Re2SSe2Te (space group P-1), two-dimensional (2D) nanosheet, 2 monolayers by r2SCAN+D3(BJ) => cleavage energy Ecl 0.43 J/m2
BaPb2BrF5 (space group P4/nmm) by DFT (r2SCAN) => wavenumber ν̃ of the most intense IR line 141 cm-1, IR intensity of the most intense mode 819 km/mol, total IR intensity 2747 km/mol, maximum polar LO phonon wavenumber 382 cm-1